Simulation summary

[DFT (r2SCAN)] ZrTiSi₄ (Pmma): volume of the conventional unit cell = 185.4 Å³, number of formula units Z = 2
[DFT (PBEsol)] β-LiGaO₂: conventional cell volume (Z = 4) = 175.0 Å³, volume per atom = 10.94 Å³
[hybrid DFT (HSE06)] Cu2ZnSnS4 (I-4): unit cell volume (16 atoms) = 322.4 Å³
[DFT (PBEsol)] spinel CdAl2O4 (Fd-3m): cell volume (56 atoms) = 591.3 Å³, volume per atom = 10.56 Å³
[DFT (PBEsol)] BaSe3 (Cmcm): conventional cell volume (16 atoms) = 513.6 Å³, volume per atom = 32.10 Å³
[WC] HfVO4 (Pc): unit cell volume (Z = 2) = 125.1 Å³
[hybrid DFT (HSE06)] FeIr2Rh (I-4m2): unit cell volume (8 atoms) = 109.1 Å³
[DFT (r2SCAN)] YPd₅Hg₂ (I4/mmm): cell volume V = 279.4 Å³, number of formula units Z = 2
[hybrid DFT (HSE06)] Fr₉SbAs₂ (Immm): volume of the unit cell = 1195 Å³, number of formula units Z = 2
[DFT (r2SCAN)] IrPdP (P4/nmm): conventional cell volume = 89.04 Å³, number of formula units Z = 2
[mBEEF] TiGeO4 (I-4m2): volume of the conventional unit cell = 131.5 Å³, number of formula units Z = 2
[PET-MAD-S 1.6 (machine-learned potential)] ZnBeSi2As4 (I-4): cell volume = 323.6 Å³, number of formula units Z = 2, volume per atom = 20.22 Å³
[DFT (r2SCAN)] Pr₂SeH₄ (R3̄m): unit cell volume (hexagonal axes) = 297.8 Å³, number of atoms in the cell = 21
[DFT (r2SCAN)] LaYNiMnO₆ (P1̄): cell volume = 225.0 Å³, number of atoms in the cell = 20, volume per atom = 11.25 Å³
[optB86b-vdW] rock-salt MnO (Fm3̄m): unit cell volume (8 atoms) = 85.12 Å³
[DFT (r2SCAN)] GdIrO₃ (P2₁/c): unit cell volume (Z = 12) = 781.8 Å³, volume per atom = 13.03 Å³
[r²SCAN+rVV10] NdAsS (Pnma): unit cell volume = 541.7 Å³, number of atoms in the cell = 24
[DFT (r2SCAN)] YGe3N3 (P1): volume of the conventional unit cell = 1105 Å³, number of formula units Z = 10
[DFT (r2SCAN)] BaFBr (P6̄m2): unit-cell volume = 80.44 Å³, number of atoms in the cell = 3
[PET-OMat-S (machine-learned potential)] Ti3IrCo2 (P4/mmm): unit cell volume (6 atoms) = 83.47 Å³
[DFT (r2SCAN)] Pr2Co14Al3 (R-3m): unit-cell volume (hexagonal axes) = 771.2 Å³, number of formula units Z = 3
[DFT (r2SCAN)] LuSc₆Se₈ (P6₃mc): unit cell volume (30 atoms) = 658.8 Å³
[DFT (r2SCAN)] Sn₃ZrO (Pm3̄m): unit-cell volume = 102.0 Å³, number of atoms in the cell = 5, volume per atom = 20.40 Å³
[DFT (r2SCAN)] K₂PdH₄ (I4/mmm): unit cell volume (14 atoms) = 258.3 Å³, volume per atom = 18.45 Å³
[DFT (r2SCAN)] TaVH3 (Cmme): volume of the conventional unit cell = 160.8 Å³, number of atoms in the cell = 20
[PET-OMAD-S (machine-learned potential)] NbAl₂ (I4/mmm): unit-cell volume = 96.99 Å³, number of formula units Z = 2
[hybrid DFT (HSE06)] BaTaP₂ (R3̄m): unit cell volume (hexagonal axes, Z = 3) = 265.1 Å³
[DFT (PBEsol)] BaAlGeH (P3m1): unit cell volume (Z = 1) = 82.83 Å³
[r²SCAN+rVV10] Ta₅Cr₄Mo (P4/mmm): unit cell volume = 149.3 Å³, number of atoms in the cell = 10
[HISS] Zn₂Hg₂TeSe₃ (Cm): cell volume (16 atoms) = 434.0 Å³, volume per atom = 27.12 Å³
[MACE-MPA-0 (machine-learned potential)] ZnGeO3 (Cm): cell volume (Z = 4) = 228.5 Å³
[DFT (r2SCAN)] ZrTaCoB₆ (Pmma): unit cell volume (18 atoms) = 160.0 Å³